Calculated properties

trigonal BaCa₂I₆ [P-31m] by DFT-r2SCAN → volume of the conventional unit cell 416.3 Å³, number of atoms in the cell 9
monoclinic Cd₃Zn₃Te₂S₂Se₂ [Cm] by r2SCANh → volume of the conventional unit cell 631.8 Å³, number of formula units Z 2, volume per atom 26.33 Å³
Fr2ZrAs2 [Cmc21] by r2SCAN+rVV10 → volume of the conventional unit cell 800.6 Å³, number of atoms in the cell 20, volume per atom 40.03 Å³
monoclinic Nb₃MoS₃Se₂Te₃ [Pm] by rev-vdW-DF2 → volume of the conventional unit cell (12 atoms) 275.5 Å³
InGaAl2N4 [I-4] by DFT-PBEsol → volume of the conventional unit cell 188.6 Å³, number of formula units Z 2
triclinic SiGe₃C₂O₂S₂ [P1] by DFT-PBE → volume of the conventional unit cell 176.9 Å³, number of atoms in the cell 10
monoclinic Y₂CoAl₃ [Cm] by DFT-HSE06 → volume of the conventional unit cell 237.7 Å³, number of formula units Z 2
Ta5VSi2 [P-4m2] by DFT-r2SCAN → volume of the conventional unit cell 128.0 Å³, number of formula units Z 1